Simulation summary

quadruple perovskite SrCu3Ti4O12; r²SCAN; first-order pressure coefficient of the electronic gap: -0.4 meV/GPa; calculated bandgap volume deformation potential α_V: 0.09 eV; calculated V(∂E_g^dir/∂V): 0.19 eV; volume dependence of the magnetic moment, ∂ln m/∂ln V: 0.22; modulus of hydrostatic compression: 225 GPa
double perovskite Ba2YOsO6; r²SCAN; first-order pressure coefficient of the electronic gap: -12.9 meV/GPa; calculated bandgap volume deformation potential α_V: 1.98 eV; calculated V(∂E_g^dir/∂V): 1.59 eV; volume dependence of the magnetic moment, ∂ln m/∂ln V: 0.18; modulus of hydrostatic compression: 153 GPa
monoclinic V2Te2O9 (P2_1/c); r²SCAN; first-order pressure coefficient of the electronic gap: -24.8 meV/GPa; calculated bandgap volume deformation potential α_V: 0.83 eV; calculated V(∂E_g^dir/∂V): 0.76 eV; modulus of hydrostatic compression: 33.6 GPa
PbFCl-type BaHBr; r2SCAN+rVV10; first-order pressure coefficient of the electronic gap: -92.4 meV/GPa; calculated bandgap volume deformation potential α_V: 3.15 eV; calculated V(∂E_g^dir/∂V): 3.15 eV; modulus of hydrostatic compression: 34.1 GPa